DFT results

[HSE06] Pd2MnMg (R-3m, no. 166): computed bandgap = 0.0 eV
[r2SCAN with HSE06's shift] Te0.6Se0.35P0.05 glass (remark: a learned potential made the glass): RI at 1550 nm = 4.395
[r2SCAN+rVV10 with HSE06 band edges] Al2GaSb3 (Cc, no. 9), substitutional O impurity at the Sb site (O(Sb)), site 4a at 0.12 0.25 0.88, in the growth that favours it most (remark: further charges may be stable): E_form at the VBM (q = +1) = 2.73 eV, E_form at the VBM (q = 0) = 3.33 eV, E_form at the VBM (q = -1) = 3.75 eV, E_form at the VBM (q = -2) = 5.16 eV, E_form at the VBM (q = -3) = 6.34 eV
[r2SCAN+rVV10] C7H3 glass (density 1.951 g/cm³) (remark: a learned potential made the glass): pressure in the simulation cell = 4.4 GPa
[r2SCAN+rVV10] C10H12I4N2Pb (P21/c): per-atom electron population of the occupied Pb(6p) states = 1.6, DOS-weighted average of E − E_VBM over occupied Pb 6p states = -3.13 eV, per-atom electron population of the occupied C(2p) states = 2.8, DOS-weighted average of E − E_VBM over occupied C 2p states = -5.40 eV, per-atom electron population of the occupied I(5p) states = 5.5, DOS-weighted average of E − E_VBM over occupied I 5p states = -1.35 eV
[r2SCAN] La2Rh2Zn (Immm): volume-normalised absorption cross-section of a small spherical particle in water over 400–700 nm = 13 μm²/μm³, volume-normalised absorption cross-section of a small spherical particle in water over 700–1350 nm = 6.0 μm²/μm³
[r2SCAN] GaPt2Ge (P21/m, no. 11): ε″ (interband, 0.5 eV) = 34, ε″ (interband, 0.75 eV) = 22, ε″ (interband, 1 eV) = 20, ε″ (interband, 1.25 eV) = 21, ε″ (interband, 1.5 eV) = 23, ε″ (interband, 2 eV) = 20
[r2SCAN] In3Mg (Pm-3m, no. 221): ε′(633 nm) = -41, ε″(633 nm) = 16